{"compound": "Ba2SrCaTa2O9", "space_group": "P-3m1", "method": "MACE-MPA-0+D3(BJ) (machine-learned potential)", "remark": "doubtful: the cell and its end members may not have kept one structure", "alloy formation enthalpy from the P-3m1 parent compounds Ba3CaTa2O9 and Sr3CaTa2O9 [meV/atom]": -4.429}
{"compound": "AgSiF5", "space_group": "C2/c, #15", "method": "r2SCAN", "CBM effective mass [m_e]": 0.63}
{"compound": "Mg6PdCu2", "space_group": "Immm, #71", "method": "r2SCAN", "NN Cu–Cu separation [Å]": 2.38, "first-neighbor distance r(Mg–Cu) [Å]": 2.59, "first-neighbor distance r(Mg–Pd) [Å]": 2.76}
{"compound": "CaZnGe", "space_group": "P-6m2, #187", "system": "electrons", "method": "HSE06+SOC", "Seebeck coefficient S at T = 300 K and doping concentration 1e+18 cm⁻³ [uV/K]": -13, "Seebeck coefficient S at T = 300 K and doping concentration 1e+19 cm⁻³ [uV/K]": -13, "Seebeck coefficient S at T = 300 K and doping concentration 1e+20 cm⁻³ [uV/K]": -13, "Seebeck coefficient S at T = 300 K and doping concentration 1e+21 cm⁻³ [uV/K]": -9}
{"compound": "ZnIn2SeS3", "space_group": "P1, #1", "method": "r2SCAN and r2SCAN+rVV10", "remark": "signs depend on the cell's orientation", "Pockels tensor component r63 (electronic part) [pm/V]": -2.60, "Pockels tensor component r52 (electronic part) [pm/V]": -2.60, "Pockels tensor component r41 (electronic part) [pm/V]": -2.59, "Pockels tensor component r43 (electronic part) [pm/V]": -0.26, "Pockels tensor component r22 (electronic part) [pm/V]": -0.15, "Pockels tensor component r62 (electronic part) [pm/V]": -0.23}
{"compound": "YMn2Cd", "space_group": "R3m", "method": "PBEsol", "remark": "doubtful; without LO-TO splitting", "highest optical phonon frequency at Γ [1/cm]": 267}
{"compound": "AgNbS3", "space_group": "Cmcm, #63", "method": "r2SCAN", "mean vibrational frequency [1/cm]": 220, "Debye characteristic temperature from the first moment of the phonon spectrum [K]": 422, "largest phonon band gap [1/cm]": 0, "zero-point energy [meV/atom]": 40.9, "constant-volume specific heat capacity at 298 K [J/(g K)]": 0.376}
{"compound": "U4Ru7Ge6", "space_group": "Im-3m, #229", "method": "r2SCAN", "density ρ [g/cm^3]": 12}